Formula & Symmetry & Functional & Result \\
\hline
Ag3Ga2AlSe6 & I-4 & PET-OMat-S+D3(BJ) (machine-learned potential) & cell volume (48 atoms) 1178 Å³ \\
α-N & Pa-3 & vdW-DF3-opt1 & cell volume (8 atoms) 159.2 Å³ \\
AlGa2B3P6 & Cm & DFT-PBE & cell volume (Z = 2) 387.2 Å³ \\
La7PdPt4 & Cm & DFT (r2SCAN) & cell volume 713.3 Å³; number of atoms in the cell 24 \\
Cs3PO2S2 & Imm2 & DFT-PBEsol & cell volume (Z = 2) 472.4 Å³ \\
TlYTe2 & R-3m & DFT-PBEsol & cell volume (hexagonal axes, 12 atoms) 394.1 Å³; volume per atom 32.84 Å³ \\
ScZrH3 & R-3m & DFT (r2SCAN) & cell volume (hexagonal axes) 318.9 Å³; number of atoms in the cell 30; volume per atom 10.63 Å³ \\
LiMgZnMn3O8 & R3m & DFT-PBEsol & cell volume (hexagonal axes) 410.8 Å³; number of atoms in the cell 42 \\